First-principles data

Rb(O₂)₂ (Cmce) by r2SCAN meta-GGA → imaginary part of the interband dielectric function at 0.5 eV 1.7, imaginary part of the interband dielectric function at 0.75 eV 1.8, imaginary part of the interband dielectric function at 1 eV 0.52, imaginary part of the interband dielectric function at 1.25 eV 0.05, imaginary part of the interband dielectric function at 1.5 eV 0.01, imaginary part of the interband dielectric function at 2 eV 0.00
VRh₂Zn (Fm3̄m) by r2SCAN meta-GGA → imaginary part of the interband dielectric function at 3 eV 29, imaginary part of the interband dielectric function at 5 eV 8.0
La2InSi2 (P4/mbm) by r2SCAN meta-GGA → imaginary part of the interband dielectric function at 0.5 eV 28, imaginary part of the interband dielectric function at 0.75 eV 25, imaginary part of the interband dielectric function at 1 eV 28, imaginary part of the interband dielectric function at 1.25 eV 28, imaginary part of the interband dielectric function at 1.5 eV 30, imaginary part of the interband dielectric function at 2 eV 23
CoIr₄Ga₃ (I4/mmm) by r2SCAN meta-GGA → imaginary part of the interband dielectric function at 0.5 eV 14, imaginary part of the interband dielectric function at 0.75 eV 16, imaginary part of the interband dielectric function at 1 eV 18, imaginary part of the interband dielectric function at 1.25 eV 20, imaginary part of the interband dielectric function at 1.5 eV 21, imaginary part of the interband dielectric function at 2 eV 20